C7H7Br [P2_1] | r2SCAN+rVV10 | me* 3.50 m_0